According to r²SCAN+rVV10, Cu6I5Cl (P3m1) has a volume of 25 Å³/atom.
At the r²SCAN+rVV10 level, KIrP (P4/nmm) shows an electrons outside the atoms per formula unit of 0.05.
At the PBEsol+DMFT level, Fe$_{9}$Al$_{2}$In (P$\bar{3}$m1) shows a largest lasting moment of a d shell in the paramagnet of 1.706 μB and a largest instantaneous moment of a d shell of 2.280 μB.
At the MACE-MPA-0 (machine-learned potential) level, Hf$_{2}$PtAu (Cmmm) shows a lowest optical phonon at the zone centre (negative if imaginary) of -61.40 cm⁻¹.
According to DFT-r2SCAN, La$_{3}$IrAg$_{2}$ (Cmmm) has an interband ε2 (3 eV) of 10 and an interband ε2 (5 eV) of 7.3.
At the r²SCAN+U+rVV10 level, CoH$_{2}$Br$_{2}$ (C2/m) shows a mean Bader basin volume (Co) of 11.4 Å³, a mean Bader basin volume (H) of 10.0 Å³ and a mean Bader basin volume (Br) of 32.7 Å³.
At the r²SCAN+SOC level, Ta8Ru3Zn (P4/mmm) shows a density of states within about 0.4 eV of the Fermi level of 0.719 states/eV per atom.
At the DFT-r2SCAN level, ScTi2Al3 (Imma) shows an electrons per atom (filled shells, Sc 3d) of 2.0, a band centre from the Fermi level (filled shells, Sc 3d) of -1.70 eV, an electrons per atom (filled shells, Ti 3d) of 2.9, a band centre from the Fermi level (filled shells, Ti 3d) of -1.42 eV, an electrons per atom (filled shells, Al 3p) of 2.4 and a band centre from the Fermi level (filled shells, Al 3p) of -2.85 eV.